DFT results

We ran r2SCAN with HSE06 band edges on F on O's site in BiCuW2O8 (P-1) (site 2i at 0.5 0.73 0.92) (remark: further charges may be stable) and found that its ZPL energy for hole capture by the 0 charge state is 1.54 eV, its relaxation energy for hole capture in charge state 0 is 0.65 eV, its mean phonon energy ħω for hole capture at q = 0 is 67 meV, its S (Huang–Rhys, lower bound) for h⁺ capture at q = 0 is 9.8, its classical hole capture barrier from the configuration coordinate diagram (initial charge 0) is 0.30 eV and its free-to-bound emission peak (radiative hole capture, initial q = 0) is 0.89 eV. We ran r2SCAN meta-GGA on Ga₂La₂PdPt₃ (#156) and found that its imaginary dielectric function ε2 (interband only) at 3 eV is 11 and its imaginary dielectric function ε2 (interband only) at 5 eV is 7.6. When C10H4BrFO3 (P212121) is calculated with r2SCAN+rVV10, the average QTAIM atomic volume of C is 8.9 Å^3, the average QTAIM atomic volume of H is 5.9 Å^3, the average QTAIM atomic volume of O is 16.3 Å^3, the average QTAIM atomic volume of Br is 36.5 Å^3 and the average QTAIM atomic volume of F is 15.5 Å^3. We ran r2SCAN+U and HSE06 on BaSrMn2O5 (P4/mmm) and found that its position of the strongest infrared absorption band is 329 cm-1, its integrated intensity of the strongest infrared absorption band is 4322 km/mol, its total infrared intensity is 9538 km/mol and its highest polar LO phonon frequency is 703 cm-1. When C₁₀H₅Cl₄NS₂ (#4) is calculated with r2SCAN+rVV10, the shortest C–H bond length is 1.08 Å, the shortest C–N bond length is 1.31 Å, the C–C nearest-neighbor distance is 1.38 Å, the shortest C–S bond length is 1.69 Å and the shortest C–Cl bond length is 1.74 Å. We ran r2SCAN meta-GGA on C₇Cr₂Sc₅ (#65) and found that its electric field gradient Vzz at Cr is -7.40 ×10²¹ V/m², its EFG asymmetry parameter η at the Cr site is 0.79, its absolute value of eQV_zz/h at the chromium nucleus is 26.8 MHz and its maximum chromium nuclear quadrupole resonance (NQR) frequency is 14.8 MHz. When YbAuCd (Pnma) is calculated with r2SCAN meta-GGA, the unscreened Drude plasma energy is 3.54 eV, the minimum unscreened ħω_p over polarizations is 3.25 eV, the lowest plasmon energy is 8.13 eV, the Q_LSP (−ε′/ε″) at 633 nm is 0.70, the solar-weighted absorptance of an optically thick sample is 33 % and the T_lum (film thickness 10 nm) is 29 %. When silica (#8) is calculated with r2SCAN meta-GGA, the E_above_hull is 21 meV per atom, the E_coh is 6.45 eV atom⁻¹ and the theoretical density is 1.77 g cm⁻³. As measured, SiO2 (amorphous, fused quartz glass) has a density of 2.2 g/cm³ (293 K). As measured, SiO2 (phase not stated) has a cohesive energy of 6.41 eV per atom. When AgAsCsRb (#11) is calculated with TASK, the mh* (harmonic average over directions) is 2.228 mₑ. When a Na interstitial defect in 1T-titanium disulfide is calculated with a hydrogen-like model (on r2SCAN+rVV10's band mass) (remark: a hydrogen-like estimate), the defect donor level below the conduction band edge is 0.00 eV and the ionization energy of the deepest defect level, measured from the nearer band edge is 0.00 eV. When alumina (#12) is calculated with r2SCAN meta-GGA, the dimensionless Fröhlich coupling strength for electrons is 1.61, the electron polaron binding energy is 167 meV, the m*_pol (electron) is 0.55 mₑ, the Fröhlich coupling constant α for holes is 7.72 and the effective LO phonon energy ħω_LO is 102 meV. We ran a dielectric-dependent hybrid with spin–orbit coupling on the LaScO₃/PbSnO₃ heterojunction, coherently strained to (001)-oriented LaScO₃ and found that its VBO (LaScO₃ relative to PbSnO₃) is -0.662 eV, its calculated band gap of LaScO₃ is 6.168 eV and its calculated band gap of PbSnO₃ is 3.004 eV. When C₃Fe₁₇Gd₂ (#166) is calculated with r2SCAN meta-GGA, the mean atoms-in-molecules (AIM) charge on Gd is 1.62 e, the mean atoms-in-molecules (AIM) charge on Fe is 0.06 e and the mean atoms-in-molecules (AIM) charge on C is -1.40 e. When the (110) Ni₂W surface (#71) (6.4 Å film) is calculated with WC, the calculated electronic band gap is 0.00 eV. We ran r2SCAN+U shifted to the HSE06 gap on CaMg30NiO32 (P4/mmm) and found that its photon energy at which the direct absorption coefficient reaches 1 μm⁻¹ is 6.19 eV, its calculated absorption onset energy minus bandgap is 0.87 eV, its photon energy at which the direct absorption coefficient reaches 10 μm⁻¹ is 6.96 eV, its α at 589 nm (direct transitions only) is 0.00 per μm and its ideal PCE at 0.5 μm absorber thickness (direct transitions only) is 0.0 %. When AgIn₂Na₃ (#227) is calculated with r2SCAN meta-GGA, the unscreened Drude plasma energy is 2.53 eV, the lowest plasmon energy is 9.00 eV, the Q_LSP (−ε′/ε″) at 633 nm is 0.85, the solar-weighted absorptance of an optically thick sample is 36 %, the T_lum (film thickness 10 nm) is 34 % and the average interband dielectric loss factor ε″ over the 800–2500 nm band is 41. When InSc (#63) is calculated with r2SCAN meta-GGA, the DOS at the Fermi level is 0.67 per eV per atom. When AsNpO₅ (#15) is calculated with r2SCAN meta-GGA, the electron effective mass mn* (density of states) is 11 mₑ, the effective DOS Nc (T = 300 K) is 9.2e+20 cm⁻³, the energy difference from the first conduction band to the next with the same spin is 0.00 eV, the effective hole mass is 10 mₑ, the density of states effective mass of holes is 9.8 mₑ and the effective density of states for holes at room temperature is 7.6e+20 cm⁻³. When ZrV2O7 (Pa-3) is calculated with HSE06 hybrid DFT, the ΔHf is -2.80 eV atom⁻¹. We ran r2SCAN meta-GGA on a (100) surface slab of CdK₂SiTe₄ (about 13 Å thick (on the ordered crystal's own axes)) and found that its electron affinity χ is 3.90 eV. We ran r2SCAN with HSE06 band edges on Mg substituting for La in Ruddlesden-Popper Al₂La₂O₇Sr (#139) (in the growth that favours it most) (remark: further charges may be stable) and found that its E_f(q = +1, EF = E_VBM) is 2.99 eV, its E_f(q = 0, EF = E_VBM) is 2.75 eV and its E_f(q = -1, EF = E_VBM) is 3.52 eV. We ran r2SCAN meta-GGA on ordered KIn₀.₅Ga₀.₅Se₀.₅S₁.₅ (#15) and found that its atomic volume is 27.6 Å^3/atom. When Ba2Mg4AgSn3 (P-4m2) is calculated with r2SCAN meta-GGA, the theoretical density is 4.84 g cm⁻³. When Nb₃NiRu₂ (#65) is calculated with r2SCAN meta-GGA, the imaginary dielectric function ε2 (interband only) at 3 eV is 28 and the imaginary dielectric function ε2 (interband only) at 5 eV is 16.